Simulation summary

At the r2SCAN, of the electrons alone, at long wavelengths level, LN-type ZnTiO₃ shows a refr. index of 2.349 and a birefringence Δn of 0.145.

According to HSE, ZrSiO₄ in I4₁/amd (r2SCAN-optimized structure) (remark: on the structure from r²SCAN, of the electrons alone, at long wavelengths) has a refr. index of 1.92 and a birefringence Δn of 0.0543. Experimentally, ZrSiO4 (I41/amd) has a refractive index of 1.926 (zircon, at 589 nm, natural mineral) and a size of the birefringence of 0.055 (zircon, single crystal, visible).

According to HSE06, on the structure from r2SCAN+U, of the electrons alone, at long wavelengths, CrVO₄ in Pmn2₁ has a refr. index of 2.640 and a birefringence Δn of 0.345.